Simulation summary

titanite-type CaGe2O5 (C2/c), at 12 GPa | DFT-r2SCAN | average electron effective mass 0.37 m0
KCuS (P-6m2) | SG4 | average electron effective mass 0.14 m0
CsCeTe2 (R-3m) | r2SCAN+rVV10 | average electron effective mass 19.00 m0
TlV(SeO4)2 (C2/m) | DFT-r2SCAN | average electron effective mass 4.20 m0
AgAuAl2O4 (P-6m2) | DFT-PBEsol | average electron effective mass 0.54 m0
KFeScS3 (P21/m) | DFT-r2SCAN | average electron effective mass 19.00 m0
K3Sr3AlP4 (P63mc) | r2SCAN+rVV10 | average electron effective mass 0.40 m0
LiFe(HPO3)2 (I-42d) | r2SCAN+U | average electron effective mass 47.00 m0
Be3Zn3SeTe5 (P3m1) | SCAN+rVV10 | average electron effective mass 0.20 m0
SnTl2Se2O8 (R-3m) | DFT-PBEsol | average electron effective mass 0.59 m0
MoWO4F4 (C2/m) | rev-vdW-DF2 (remark: doubtful) | average electron effective mass 0.90 m0
Sr2GaNbO6 (I4/m) | DFT (LDA) (remark: doubtful) | average electron effective mass 1.42 m0
vacancy-ordered double perovskite Cs2TeBr6 (Fm-3m) | rSCAN | average electron effective mass 0.45 m0
NH4Br (P-43m) | r2SCAN+rVV10 | average electron effective mass 0.34 m0
AlB4N5 (R3m) | GFN1-xTB (tight binding) | average electron effective mass 2.52 m0
ScInN2 (R-3m) | DFT-PBEsol | average electron effective mass 0.71 m0
Ag2Hg2Sc2TeS5 (P1) | DFT-PBEsol | average electron effective mass 0.27 m0
C15H10F5NO (Cc) | r2SCAN+rVV10 | average electron effective mass 37.00 m0
Y2AlInO6 (P21/c) | r2SCAN+rVV10 | average electron effective mass 0.45 m0
SrSnS2 (Pmn21) | r2SCAN+rVV10 | average electron effective mass 0.28 m0
BaSrPb2Br8 (P-1) | rVV10 (remark: doubtful) | average electron effective mass 0.55 m0
SrZrWO6 (P-31c) | DFT-r2SCAN | average electron effective mass 3.30 m0
C7H3AgN2O2S (P21/c) | r2SCAN+rVV10 | average electron effective mass 3.10 m0
C18H42B20 (P-1) | r2SCAN+rVV10 | average electron effective mass 13.00 m0
wurtzite-stannite Cu2ZnGeS4 (Pmn21) | DFT-r2SCAN | average electron effective mass 0.24 m0
SiC (P3m1), (11-20) biaxial strain, ε∥ = +2%, ε⊥ = 0 | GFN1-xTB (tight binding) | average electron effective mass 0.62 m0 [measured: unstrained SiC (alpha, wurtzite, P63mc): electron mass = 0.6 m_e (300 K)]
TlOCl (Pmmn) | r2SCAN+rVV10 | average electron effective mass 0.28 m0
Ca2AuP (R-3m) | r2SCAN+rVV10 | average electron effective mass 0.24 m0
Sn3PtS4Se2Te2 (P1) | rVV10 (remark: doubtful) | average electron effective mass 0.58 m0
HfSn4S7Se3 (P3m1) | r2SCAN+rVV10 | average electron effective mass 0.46 m0
BaAgTaSe4 (P21/m) | r2SCAN+rVV10 | average electron effective mass 3.00 m0
BeCu2SiS4 (Amm2) | rMS-RPBEl | average electron effective mass 0.33 m0